{"formula": "Fe3NiB2", "sg": "Fmm2, No. 42", "xc": "r2SCAN", "log moment slope with log volume": 0.71, "hydrostatic bulk modulus [GPa]": 245}
{"formula": "MnFe2Ge2", "sg": "Pmma, No. 51", "xc": "r2SCAN", "largest atomic moment [μB]": 3.51, "magnetisation [T]": 0.00, "size of the spin polarisation at Fermi level [%]": 0.00, "lead of parallel spins over the best other order [meV per magnetic atom]": -28}
{"formula": "RbLiMnTe2", "sg": "I-4m2, No. 119", "xc": "r²SCAN+rVV10", "electron mass (in the ab plane) [m_e]": 1.3, "electron mass (along c) [m_e]": 16}
{"formula": "La2RhSi2", "sg": "C2/m, No. 12", "xc": "r2SCAN", "interband ε2 (0.5 eV)": 47, "interband ε2 (0.75 eV)": 34, "interband ε2 (1 eV)": 25, "interband ε2 (1.25 eV)": 21, "interband ε2 (1.5 eV)": 21, "interband ε2 (2 eV)": 16}
{"formula": "rock salt CaSe", "sg": "Fm-3m, No. 225", "case": "Eu replacing Ca", "xc": "r²SCAN+rVV10 with HSE06 band edges", "emission width at 300 K (electron capture at charge +1) [eV]": 0.29}
{"formula": "CaClI", "sg": "C2/m, No. 12", "case": "pressurized to 1 GPa", "xc": "PBEsol+D3", "volume [Å³/atom]": 30.9}
{"formula": "Pb2(BO3)F", "sg": "P63/m, No. 176", "case": "temp. 300 K", "xc": "r2SCAN", "lattice thermal conductivity [W/(m K)]": 0.82, "isotopically pure lattice thermal conductivity [W/(m K)]": 0.82, "lattice thermal conductivity in 100 nm grains [W/(m K)]": 0.73, "lattice thermal diffusivity [mm²/s]": 0.42, "isochoric heat capacity [MJ/(m³ K)]": 1.96}
{"formula": "Ba3Bi2(PO4)4", "sg": "C2/c, No. 15", "case": "(100) slab, terminated by a half layer of Ba, with O beneath", "xc": "r2SCAN", "tensile surface stress averaged over directions [N/m]": -0.3}